Computed values

Sr3GaRhO6 [#167] | HSE06 hybrid DFT | calculated minimum direct band gap: 4.00 eV | calculated E_gap with SO coupling: 3.89 eV
LiCu3Ru2O6 [#12] | HSE06 hybrid DFT | calculated minimum direct band gap: 1.60 eV
Ag4WO5 [#79] | HSE06 hybrid DFT | calculated minimum direct band gap: 2.54 eV | calculated E_gap with SO coupling: 2.52 eV | crystal density: 7.28 g/cm3 | energy relative to competing phases: 14 meV/atom
Ga4SnO7 [#31] | GW (G₀W₀@r2SCAN) | calculated minimum direct band gap: 5.29 eV | quasiparticle weight at the valence band maximum: 0.78 | quasiparticle weight at the conduction band minimum: 0.83 | calculated E_gap with SO coupling: 4.89 eV | calculated minimum direct band gap with spin-orbit coupling: 5.28 eV